Simulation summary

Within r2SCAN+U, V4O7F5 (P1) is found to have an average frequency weighted by the V partial VDOS of 367 cm-1, an average frequency weighted by the O partial VDOS of 454 cm-1 and an average frequency weighted by the F partial VDOS of 300 cm-1.

Rb4PbO4 (P-1) was studied in r²SCAN, where its average frequency weighted by the Rb partial VDOS equals 83 cm-1, its average frequency weighted by the Pb partial VDOS equals 117 cm-1 and its average frequency weighted by the O partial VDOS equals 298 cm-1.

Within r2SCAN+U, MoZrScO6 (P42nm) is found to have an average frequency weighted by the Sc partial VDOS of 264 cm-1, an average frequency weighted by the Zr partial VDOS of 200 cm-1, an average frequency weighted by the Mo partial VDOS of 245 cm-1 and an average frequency weighted by the O partial VDOS of 424 cm-1.

HfGeTe (P4/nmm) was studied in r2SCAN+rVV10, where its phonon band center equals 140 cm-1, its Debye temperature from the mean phonon frequency equals 268 K, its largest phonon DOS gap equals 0 cm-1, its energy of zero-point lattice vibrations equals 26.0 meV atom⁻¹ and its mass-specific isochoric heat capacity at 298 K equals 0.190 kJ/(kg K).

Within r²SCAN, Cu2BaSe2 (I4/mmm) is found to have an average frequency weighted by the Ba partial VDOS of 74 cm-1, an average frequency weighted by the Cu partial VDOS of 88 cm-1 and an average frequency weighted by the Se partial VDOS of 135 cm-1.

ZrMgN2 (I41/amd) was studied in r²SCAN, where its average frequency weighted by the Mg partial VDOS equals 289 cm-1, its average frequency weighted by the Zr partial VDOS equals 211 cm-1 and its average frequency weighted by the N partial VDOS equals 482 cm-1.

AgBaSb (P63/mmc) was studied in r2SCAN+rVV10, where its average frequency weighted by the Ba partial VDOS equals 81 cm-1, its average frequency weighted by the Ag partial VDOS equals 89 cm-1 and its average frequency weighted by the Sb partial VDOS equals 105 cm-1.

Within r2SCAN+rVV10, Mg2TeSe (R3m) is found to have an average frequency weighted by the Mg partial VDOS of 237 cm-1, an average frequency weighted by the Te partial VDOS of 98 cm-1 and an average frequency weighted by the Se partial VDOS of 128 cm-1.